Calculated properties

SevenNet-0 (machine-learned potential) gives Y2HfO5 [C2/c] a volume of 14.5 Å³/atom.
r2SCAN gives Cu3B6O12·H2O [Fdd2] a volume of 7.9 Å³/atom.
r2SCAN predicts that trigonal calcium bismuth ruthenium oxide (CaBiRuO₆) [P3̄1c, #163] has a volume of 13.7 Å³/atom.
r2SCAN gives monoclinic ZnCu₂SiS₃Se [Cm, #8] a volume of 18.6 Å³/atom.
HSE06+D3 gives monoclinic Hf₂Se₃S₃ [Pm, #6] a volume of 21.3 Å³/atom.
optB88-vdW predicts that monoclinic Pt₂Ti₂S₃Se₅ [Pm, #6] has a volume of 21.6 Å³/atom.
r2SCAN+rVV10 predicts that trigonal Pt₂TaSe₃Te₃ [P3m1, #156] has a volume of 24.5 Å³/atom.
PBEsol gives orthorhombic intermetallic W₂RuAg [Cmmm, #65] a volume of 15.1 Å³/atom.
r2SCAN gives rhombohedral Al₅In₂As₆Sb [R3m, #160] (-0.75% [11̄00] uniaxial strain) a volume of 25.1 Å³/atom.
LDA gives ZnGa2SeSTe2 [P1] (-1% biaxial strain in the (100) plane) a volume of 24.9 Å³/atom.
rVV10 predicts that orthorhombic bismuth indium sulfide (BiInS₃) [Cmc2₁, #36] has a volume of 27.6 Å³/atom.
r2SCAN gives trigonal yttrium cobalt phosphide (YCo₂P₂) [P3̄m1, #164] a volume of 15.2 Å³/atom.
PBEsol gives orthorhombic yttrium copper germanide (Y₂CuGe) [Amm2, #38] a volume of 21.8 Å³/atom.
MACE-MPA-0+D3(BJ) (machine-learned potential) gives Al2S3 [C2/m] (-3% biaxial strain in the (001) plane) a volume of 21.0 Å³/atom.
r2SCAN predicts that HfZrSnC [P-3m1] has a volume of 17.7 Å³/atom.
r2SCAN predicts that Ba5Pt2Au2 [Cmce] has a volume of 33.7 Å³/atom.
r2SCAN gives cubic intermetallic Pd₆PtZn [Fm3̄m, #225] a volume of 14.7 Å³/atom.
r2SCAN+rVV10 gives orthorhombic Gd₃LaO₄Br₄ [Amm2, #38] a volume of 20.5 Å³/atom.
PBEsol gives tetragonal lithium thallium iodide (Li₂TlI₃) [P4̄m2, #115] (1 GPa) a volume of 31.3 Å³/atom.
r2SCAN+rVV10 predicts that hexagonal barium rhodium antimonide (Ba₆RhSb₂) [P6̄2m, #189] has a volume of 38.4 Å³/atom.
r2SCAN predicts that rhombohedral gallium vanadium oxide (GaVO₂) [R3̄m, #166] has a volume of 11.2 Å³/atom.
r2SCAN predicts that Fe3Ni2Cu3 [P4/mmm] has a volume of 11.4 Å³/atom.
PBEsol predicts that tetragonal hafnium germanide (Hf₂Ge) [I4/mcm, #140] (+1% [001] uniaxial strain) has a volume of 18.9 Å³/atom.
r2SCAN+rVV10 gives monoclinic thallium praseodymium promethium sulfide (Tl₃Pr₂PmS₆) [C2/m, #12] a volume of 27.8 Å³/atom.